Calculated properties

At the PBEsol level, CsYS2 in P63/mmc shows a computed band gap of 2.05 eV.
According to HSE06, spinel Al2CdO4 has a computed band gap of 4.48 eV.
At the derived from HSE06, and from the study of self-trapping (r²SCAN, with the carrier's self-interaction removed), with any spin-orbit correction level, Cu2Cs3Cl5 in Pnma shows a computed band gap, with any spin-orbit shift, less the depth of the self-trapped hole's level of 2.54 eV.
At the r2SCAN level, AuKRbAs in Ama2 (remark: without LO-TO splitting) shows a top optical phonon of 207 cm⁻¹.